Computed values

| Crystal | Symmetry | Functional | Result |
|---|---|---|---|
| ordered Ba0.5Ca0.5Pb2 | Pnma, orthorhombic | HSE06 | conventional cell volume (24 atoms) 815.6 Å³ |
| ordered WNbSe3.5Te0.5 | P3m1, trigonal | GFN1-xTB (tight binding) | conventional cell volume 220.0 Å³; number of atoms in the cell 12; volume per atom 18.33 Å³ |
| Ba2NiO3 | Immm, orthorhombic | r2SCAN+U | conventional cell volume (12 atoms) 207.4 Å³ |
| LiMnZnSb2 | I212121, orthorhombic | r2SCAN | conventional cell volume (20 atoms) 481.6 Å³ |
| HfTiVN3 | P3m1, trigonal | PW91 | conventional cell volume (Z = 1) 60.49 Å³; volume per atom 10.08 Å³ |
| ruthenium | P63/mmc, hexagonal | r2SCAN | conventional cell volume (4 atoms) 54.16 Å³ |
| Sn3C2Ge | Cm, monoclinic | PBEsol | conventional cell volume 465.5 Å³; number of formula units Z 4 |
| nickel oxide | Cmcm, orthorhombic | PBEsol | conventional cell volume (Z = 4) 70.70 Å³ |
| sodium zinc antimonide | P4/nmm, tetragonal | MACE-MPA-0 (machine-learned potential) | conventional cell volume (Z = 2) 152.0 Å³; volume per atom 25.33 Å³ |
| In2B2P3As | P-4m2, tetragonal | r2SCAN | conventional cell volume (8 atoms) 147.0 Å³ |
| TiIrO4 | Cmmm | PBE | conventional cell volume (12 atoms) 130.3 Å³; volume per atom 10.86 Å³ |
| Nd2MnPdO6 | P21/c | r2SCAN+U | conventional cell volume 246.8 Å³; number of atoms in the cell 20 |
| Ti6AuBi | Pm-3, cubic | r2SCAN | conventional cell volume 139.2 Å³; number of formula units Z 1 |
| hexagonal NiSe | P63/mmc | r2SCAN | conventional cell volume (4 atoms) 64.56 Å³; volume per atom 16.14 Å³ |
| Li28Te17 | I-43m, cubic | HSE06 | conventional cell volume 2159 Å³; number of formula units Z 2 |
| Sn2SiTe3S | Cm, monoclinic | PBEsol | conventional cell volume (14 atoms) 456.4 Å³ |
| WTi2C2Si | P63/mmc | LDA | conventional cell volume 139.3 Å³; number of formula units Z 2 |
| CaGe(BO3)2 | R-3, rhombohedral | r2SCAN | conventional cell volume (hexagonal axes, 30 atoms) 300.3 Å³; volume per atom 10.01 Å³ |
| CeAgVO5 | C2/c | r2SCAN | conventional cell volume 531.5 Å³; number of formula units Z 4 |
| SrScAg2 | P4/mmm, tetragonal | r2SCAN | conventional cell volume 96.80 Å³; number of formula units Z 1 |
| Ta3Mo2VC6 | Pm, monoclinic | PBE | conventional cell volume (12 atoms) 127.7 Å³ |
| scandium nickel borocarbide | P4/mmm, tetragonal | r2SCAN | conventional cell volume (6 atoms) 60.48 Å³ |
| BaCu | P63/mmc, hexagonal | r2SCAN+rVV10 | conventional cell volume (Z = 4) 278.5 Å³; volume per atom 34.81 Å³ |
| Cs3TiS3 | C2/m, monoclinic | r2SCAN | conventional cell volume 1002 Å³; number of formula units Z 4 |
| Mo3SnS7Se | P3m1, trigonal | LDA | conventional cell volume 219.0 Å³; number of atoms in the cell 12 |
| CsLiB2C14 | Pmmm, orthorhombic | r2SCAN | conventional cell volume 434.5 Å³; number of formula units Z 2 |
| BiTiO3 | R-3c, rhombohedral | PBEsol | conventional cell volume (hexagonal axes) 357.2 Å³; number of atoms in the cell 30 |
| Janus SnSSe | - | r2SCAN+D3(BJ)-ATM | conventional cell volume 74.59 Å³; number of atoms in the cell 3; volume per atom 24.86 Å³ |
| Zn3O2Se | P21/c, monoclinic | r2SCAN+rVV10 | conventional cell volume (Z = 8) 714.7 Å³ |
| ordered Ta4CoSi0.5Ge0.5 | P422, tetragonal | PET-OMat-S (machine-learned potential) | conventional cell volume (12 atoms) 193.1 Å³; volume per atom 16.09 Å³ |
| Na2NdPd2 | P4/mbm | r2SCAN | conventional cell volume 243.0 Å³; number of atoms in the cell 10 |
| TiVRu2 | Fm-3m, cubic | LAK | conventional cell volume (16 atoms) 230.4 Å³ |